DFT results

When LiPt2Cu in P2/m is calculated with r2SCAN meta-GGA, the conventional cell volume is 54.24 Å³ and the number of formula units Z is 1.

We ran r2SCAN meta-GGA on Sr2HgNpO6 in C2/m and found that its conventional cell volume is 310.0 Å³ and its number of formula units Z is 2.

We ran SevenNet-l3i5 (machine-learned potential) on Ni5Sn in Cmmm and found that its conventional cell volume (12 atoms) is 146.9 Å³ and its volume per atom is 12.24 Å³.

We ran PET-MAD-S 1.6 (machine-learned potential) on Hg2MgSTe2 in Cm and found that its conventional cell volume is 376.7 Å³, its number of atoms in the cell is 12 and its volume per atom is 31.39 Å³.

When La6Te4SO in C2/m is calculated with GGA-PBEsol, the conventional cell volume (Z = 2) is 673.7 Å³.

We ran r2SCAN meta-GGA on KGaS3 in Cmc21 and found that its conventional cell volume (20 atoms) is 530.7 Å³ and its volume per atom is 26.53 Å³.

When CeRh3B2 in P6/mmm is calculated with GGA-PBE, the conventional cell volume (Z = 1) is 80.70 Å³.

When CoMoAs2 in P63/mmc is calculated with MACE-MPA-0 (machine-learned potential), the conventional cell volume (8 atoms) is 120.8 Å³ and the volume per atom is 15.10 Å³.